First-principles data

Q: What does r2SCAN give for the Mg-F pair (Mg(Hf)–F(O)) in baddeleyite-type HfO₂?
A: The lowest energy found relative to the nearest-neighbour configuration for defects 3.57 Å apart in charge state -1 is 0.61 eV, the lowest energy found relative to the nearest-neighbour configuration for defects 3.73 Å apart in charge state -1 is 0.66 eV, the lowest energy found relative to the nearest-neighbour configuration for defects 3.92 Å apart in charge state -1 is 0.62 eV, the lowest energy found relative to the nearest-neighbour configuration for defects 4.28 Å apart in charge state -1 is 0.63 eV, the lowest energy found relative to the nearest-neighbour configuration for defects 4.52 Å apart in charge state -1 is 0.62 eV and the lowest energy found relative to the nearest-neighbour configuration for defects 4.77 Å apart in charge state -1 is 0.62 eV.

Task: estimate the r2SCAN result for the Al-Al pair (Al(Ga)–Al(Ga)) in InGaZnO₄ [#10] (an ordered alloy).
Answer: lowest energy found relative to the nearest-neighbour configuration for defects 4.51 Å apart in charge state 0 0.00 eV and lowest energy found relative to the nearest-neighbour configuration for defects 4.61 Å apart in charge state 0 0.00 eV

Q: What does r2SCAN give for the vacancy-N pair (V(O)–N(O)) in MgO?
A: The lowest energy found relative to the nearest-neighbour configuration for defects 4.21 Å apart in charge state +1 is 0.44 eV.

Task: estimate the r2SCAN result for the Sb-B pair (Sb(Si)–B(Si)) in Si.
Answer: lowest energy found relative to the nearest-neighbour configuration for defects 3.85 Å apart in charge state 0 0.16 eV, lowest energy found relative to the nearest-neighbour configuration for defects 4.52 Å apart in charge state 0 0.27 eV and lowest energy found relative to the nearest-neighbour configuration for defects 5.45 Å apart in charge state 0 0.29 eV

Task: estimate the r2SCAN result for S on N's site next to Sn on Ga's site in wurtzite GaN [P63mc].
Answer: lowest energy found relative to the nearest-neighbour configuration for defects 3.23 Å apart in charge state +2 -0.58 eV, lowest energy found relative to the nearest-neighbour configuration for defects 3.73 Å apart in charge state +2 -0.56 eV, lowest energy found relative to the nearest-neighbour configuration for defects 3.74 Å apart in charge state +2 -0.55 eV and lowest energy found relative to the nearest-neighbour configuration for defects 4.54 Å apart in charge state +2 -0.52 eV